Computed values

Task: estimate the HSE06 hybrid DFT result for Li substituting for Ga (Li_Ga) in wurtzite gallium nitride (remark: shallow levels aren't counted).
Answer: highest stable charge 1 e and lowest stable charge -2 e

Q: What does r2SCAN meta-GGA give for the Mg-Zr-Mn compound MgZr3Mn2 (space group P4/mmm)?
A: The interband ε2 (3 eV) is 11 and the interband ε2 (5 eV) is 7.2.

Q: What does r2SCAN meta-GGA give for beta-gallium oxyhydroxide (at 300 kelvin)?
A: The median free path (heat carriers) is 32 nm, the median speed (heat carriers) is 3.8 km/s and the median lifetime (heat carriers) is 7.2 ps.

Q: What does r2SCAN meta-GGA give for MgPtP (magnesium platinum phosphide) (space group Pmc2_1)?
A: The nearest neighbours (Pt–P) is 2.27 Å and the nearest neighbours (Mg–P) is 2.78 Å.